With r2SCAN, we obtain for NdCuIn (space group P-62m) a mean net atomic charge of Nd from Bader analysis of 1.37 e, a mean net atomic charge of Cu from Bader analysis of -0.90 e and a mean net atomic charge of In from Bader analysis of -0.47 e.
With r2SCAN+rVV10, we obtain for LiCu₅Br₁₂ (space group C2/m) a mean net atomic charge of Li from Bader analysis of 0.90 e, a mean net atomic charge of Cu from Bader analysis of 0.82 e and a mean net atomic charge of Br from Bader analysis of -0.42 e.
Calculations on Hf₃SnCN (space group P3̄m1) with r2SCAN yield a mean net atomic charge of Hf from Bader analysis of 1.71 e, a mean net atomic charge of Sn from Bader analysis of -0.97 e, a mean net atomic charge of C from Bader analysis of -2.17 e and a mean net atomic charge of N from Bader analysis of -1.99 e.
With r2SCAN+rVV10, we obtain for FeVTe₂ (space group Pmna) a mean net atomic charge of Fe from Bader analysis of 0.26 e, a mean net atomic charge of V from Bader analysis of 1.03 e and a mean net atomic charge of Te from Bader analysis of -0.65 e.
With r2SCAN, we obtain for Ba₂IrPdIn₄ (space group Amm2) a mean net atomic charge of Ba from Bader analysis of 1.21 e, a mean net atomic charge of Ir from Bader analysis of -1.42 e, a mean net atomic charge of Pd from Bader analysis of -1.01 e and a mean net atomic charge of In from Bader analysis of 0.00 e.
With r2SCAN+rVV10, we obtain for Cs₂PdAuBr₆ (space group I4/mmm) a mean net atomic charge of Cs from Bader analysis of 0.85 e, a mean net atomic charge of Pd from Bader analysis of 0.53 e, a mean net atomic charge of Au from Bader analysis of 0.41 e and a mean net atomic charge of Br from Bader analysis of -0.44 e.
With r2SCAN+rVV10, we obtain for Cs2SrBr4 (space group Cmce) a mean net atomic charge of Cs from Bader analysis of 0.86 e, a mean net atomic charge of Sr from Bader analysis of 1.57 e and a mean net atomic charge of Br from Bader analysis of -0.82 e.
Calculations on Tl₃MnHf₂Se₆ (space group C2/m) with r2SCAN+rVV10 yield a mean net atomic charge of Tl from Bader analysis of 0.45 e, a mean net atomic charge of Mn from Bader analysis of 1.18 e, a mean net atomic charge of Hf from Bader analysis of 2.08 e and a mean net atomic charge of Se from Bader analysis of -1.11 e.
With r2SCAN, we obtain for Y₂Ir₄AlSn₃ (space group P4̄m2) a mean net atomic charge of Y from Bader analysis of 1.84 e, a mean net atomic charge of Ir from Bader analysis of -1.72 e, a mean net atomic charge of Al from Bader analysis of 1.85 e and a mean net atomic charge of Sn from Bader analysis of 0.45 e.
With r2SCAN+U, we obtain for RbNpTiO₅ (space group C2/c) a mean net atomic charge of Rb from Bader analysis of 0.86 e, a mean net atomic charge of Np from Bader analysis of 2.78 e, a mean net atomic charge of Ti from Bader analysis of 2.28 e and a mean net atomic charge of O from Bader analysis of -1.18 e.
With r2SCAN, we obtain for Sc₄PdPt₂Ag (space group R3̄m) a mean net atomic charge of Sc from Bader analysis of 1.64 e, a mean net atomic charge of Pd from Bader analysis of -1.37 e, a mean net atomic charge of Pt from Bader analysis of -2.08 e and a mean net atomic charge of Ag from Bader analysis of -1.01 e.
With r2SCAN+U, we obtain for CuV₂(PO₄)₃ (space group C2) a mean net atomic charge of Cu from Bader analysis of 1.16 e, a mean net atomic charge of V from Bader analysis of 2.27 e, a mean net atomic charge of P from Bader analysis of 3.90 e and a mean net atomic charge of O from Bader analysis of -1.45 e.
With r2SCAN, we obtain for heptascandium decachloride (Sc₇Cl₁₀) (space group C2/m) a mean net atomic charge of Sc from Bader analysis of 1.17 e and a mean net atomic charge of Cl from Bader analysis of -0.77 e.
Calculations on Ca2GaSbP (space group P21/m) with r2SCAN+rVV10 yield a mean net atomic charge of Ca from Bader analysis of 1.42 e, a mean net atomic charge of Ga from Bader analysis of -0.06 e, a mean net atomic charge of Sb from Bader analysis of -1.12 e and a mean net atomic charge of P from Bader analysis of -1.67 e.
With r2SCAN, we obtain for FeCo5 (space group P-62m) a mean net atomic charge of Fe from Bader analysis of 0.26 e and a mean net atomic charge of Co from Bader analysis of -0.05 e.
With r2SCAN+rVV10, we obtain for C₁₈H₁₅NO₃ (space group P1̄) a mean net atomic charge of C from Bader analysis of 0.19 e, a mean net atomic charge of H from Bader analysis of 0.10 e, a mean net atomic charge of O from Bader analysis of -1.21 e and a mean net atomic charge of N from Bader analysis of -1.31 e.
With r2SCAN+rVV10, we obtain for C₁₅H₁₀ClNOS₂ (space group P1̄) a mean net atomic charge of C from Bader analysis of 0.10 e, a mean net atomic charge of H from Bader analysis of 0.07 e, a mean net atomic charge of O from Bader analysis of -1.17 e, a mean net atomic charge of N from Bader analysis of -1.26 e, a mean net atomic charge of S from Bader analysis of 0.21 e and a mean net atomic charge of Cl from Bader analysis of -0.26 e.
Calculations on Sc₆PdP₂S₃ (space group C2/m) with r2SCAN yield a mean net atomic charge of Sc from Bader analysis of 1.66 e, a mean net atomic charge of Pd from Bader analysis of -1.63 e, a mean net atomic charge of P from Bader analysis of -1.87 e and a mean net atomic charge of S from Bader analysis of -1.53 e.
With r2SCAN, we obtain for Sc₄PdZn₂Al (space group R3̄m) a mean net atomic charge of Sc from Bader analysis of 1.46 e, a mean net atomic charge of Pd from Bader analysis of -2.07 e, a mean net atomic charge of Zn from Bader analysis of -1.22 e and a mean net atomic charge of Al from Bader analysis of -1.32 e.
Calculations on Y₂ZrGaN (space group P4/mmm) with r2SCAN yield a mean net atomic charge of Y from Bader analysis of 1.50 e, a mean net atomic charge of Zr from Bader analysis of 1.05 e, a mean net atomic charge of Ga from Bader analysis of -1.98 e and a mean net atomic charge of N from Bader analysis of -2.07 e.
With r2SCAN, we obtain for YPt₆Sn (space group P4/mmm) a mean net atomic charge of Y from Bader analysis of 1.81 e, a mean net atomic charge of Pt from Bader analysis of -0.51 e and a mean net atomic charge of Sn from Bader analysis of 1.24 e.
With r2SCAN+rVV10, we obtain for Rb₄Ag₂SbAs (space group Amm2) a mean net atomic charge of Rb from Bader analysis of 0.72 e, a mean net atomic charge of Ag from Bader analysis of -0.30 e, a mean net atomic charge of Sb from Bader analysis of -1.10 e and a mean net atomic charge of As from Bader analysis of -1.19 e.
With r2SCAN, we obtain for Ba5SrAu3 (space group P2/m) a mean net atomic charge of Ba from Bader analysis of 0.96 e, a mean net atomic charge of Sr from Bader analysis of 0.99 e and a mean net atomic charge of Au from Bader analysis of -1.93 e.
With r2SCAN, we obtain for ScNbIr₂Sb₂ (space group Pmn2₁) a mean net atomic charge of Sc from Bader analysis of 1.61 e, a mean net atomic charge of Nb from Bader analysis of 1.44 e, a mean net atomic charge of Ir from Bader analysis of -1.59 e and a mean net atomic charge of Sb from Bader analysis of 0.06 e.